Formula & Symmetry & System & Theory & Result \\
\hline
RbCa$_{2}$Cl$_{5}$ (rubidium calcium chloride) & Immm & pressurized to 3 GPa & PBEsol & computed direct band gap 4.625 eV \\
Mg2STe & P3m1 & - & LDA & computed direct band gap 1.353 eV \\
C$_{10}$H$_{10}$Br$_{6}$IN$_{2}$P & C2/m & - & HSE06+D3 & computed direct band gap 1.872 eV \\
CaPdSe2O6 & C2/c & - & HSE06 & computed direct band gap 3.579 eV; hole conductivity effective mass (directional harmonic mean) 1.615 m_0 \\